We ran r2SCAN+rVV10 on Ca2Ge2Sb [P4/mbm] and found that its reflectance at 450 nm is 49 %, its reflectance at 550 nm is 57 %, its reflectance at 633 nm is 53 % and its reflectance at 650 nm is 52 %.

When Ba1 Cu9 Ge4 [I4/mcm] is calculated with r2SCAN meta-GGA, the reflectance at 450 nm is 53 %, the reflectance at 550 nm is 65 %, the reflectance at 633 nm is 64 % and the reflectance at 650 nm is 63 %.

When Zn6InGa8 [R-3] is calculated with r2SCAN meta-GGA, the reflectance at 450 nm is 86 %, the reflectance at 550 nm is 85 %, the reflectance at 633 nm is 84 % and the reflectance at 650 nm is 84 %.

We ran r2SCAN+rVV10 on P2 S8 Yb3 [P-3m1] and found that its reflectance at 450 nm is 15 %, its reflectance at 550 nm is 15 %, its reflectance at 633 nm is 15 % and its reflectance at 650 nm is 16 %.

When Bi1 Ca2 Pt1 [P4/mmm] is calculated with r2SCAN+rVV10, the reflectance at 450 nm is 54 %, the reflectance at 550 nm is 73 %, the reflectance at 633 nm is 76 % and the reflectance at 650 nm is 76 %.

When Ag2 Ca2 Mg1 [P4/mbm] is calculated with r2SCAN meta-GGA, the reflectance at 450 nm is 68 %, the reflectance at 550 nm is 79 %, the reflectance at 633 nm is 80 % and the reflectance at 650 nm is 82 %.

We ran r2SCAN meta-GGA on Ga3 Mg5 [Cmmm] and found that its reflectance at 450 nm is 80 %, its reflectance at 550 nm is 80 %, its reflectance at 633 nm is 77 % and its reflectance at 650 nm is 77 %.

We ran r2SCAN meta-GGA on Nb2Ni2Zn [P4/mbm] and found that its reflectance at 450 nm is 60 %, its reflectance at 550 nm is 57 %, its reflectance at 633 nm is 58 % and its reflectance at 650 nm is 57 %.

We ran r2SCAN+rVV10 on As1 Eu2 I1 [R-3m] and found that its reflectance at 450 nm is 25 %, its reflectance at 550 nm is 24 %, its reflectance at 633 nm is 23 % and its reflectance at 650 nm is 23 %.

We ran r2SCAN meta-GGA on Be2 Pd3 Ti1 [P4/mmm] and found that its reflectance at 450 nm is 50 %, its reflectance at 550 nm is 53 %, its reflectance at 633 nm is 59 % and its reflectance at 650 nm is 60 %.

We ran r2SCAN meta-GGA on Ge3 In1 Pt4 Y2 [P-4m2] and found that its reflectance at 450 nm is 41 %, its reflectance at 550 nm is 44 %, its reflectance at 633 nm is 52 % and its reflectance at 650 nm is 52 %.

When Au9 Ca3 Cu2 [Immm] is calculated with r2SCAN meta-GGA, the reflectance at 450 nm is 52 %, the reflectance at 550 nm is 56 %, the reflectance at 633 nm is 61 % and the reflectance at 650 nm is 63 %.

When CaAg9Sn2 [R-3m] is calculated with r2SCAN meta-GGA, the reflectance at 450 nm is 59 %, the reflectance at 550 nm is 75 %, the reflectance at 633 nm is 79 % and the reflectance at 650 nm is 79 %.

We ran r2SCAN meta-GGA on Ir1 Pd4 Pt4 [I4/mmm] and found that its reflectance at 450 nm is 70 %, its reflectance at 550 nm is 75 %, its reflectance at 633 nm is 77 % and its reflectance at 650 nm is 78 %.

We ran r2SCAN meta-GGA on La1 Mg9 Rh2 [I4_1/amd] and found that its reflectance at 450 nm is 61 %, its reflectance at 550 nm is 63 %, its reflectance at 633 nm is 64 % and its reflectance at 650 nm is 64 %.

When Ge1 P1 Pt6 Sr2 [Pmmn] is calculated with r2SCAN meta-GGA, the reflectance at 450 nm is 52 %, the reflectance at 550 nm is 51 %, the reflectance at 633 nm is 48 % and the reflectance at 650 nm is 48 %.